Simulation summary

Compound; Space group; Method; Eg,dir − Eg (HSE06+SOC) [eV]; SOC-induced band gap narrowing (HSE06) [eV]
Mg3MoO6; R3; HSE06 with spin-orbit coupling; 0.16; 0.03